Ag1 Ga1 Y1 in C2/m was studied in r²SCAN, where its absolute value of eQV_zz/h at the gallium nucleus equals 23.1 MHz and its maximum gallium nuclear quadrupole resonance (NQR) frequency equals 11.7 MHz.

Within r²SCAN with HSE06 band edges, a missing sodium atom in F1 Na1 O4 P1 Y1 in C2/m (remark: further charges may be stable) is found to have a (0/-1) charge transition level above the VBM of 1.62 eV and a (0/-1) charge transition level below the CBM of 5.90 eV.

Within r²SCAN, Bi1 Mg3 Sc4 in C2/m is found to have a Sc-3d N(EF) per eV per Sc atom of 1.17, a Bi-6s N(EF) per eV per Bi atom of 0.009 and a Bi-6p N(EF) per eV per Bi atom of 0.17.

Within r²SCAN, Zr2VRh5 in Pbam is found to have an unscreened plasma frequency of 2.95 eV, an RMS Fermi velocity of 3.09 ×10⁵ m/s, a bulk resistivity × electron mean free path of 19.4 ×10⁻¹⁶ Ω m², an ωp,min of 2.71 eV, a maximum plasma energy ħω_p of 3.14 eV and a resistivity × MFP along the best axis of 17.4 ×10⁻¹⁶ Ω m².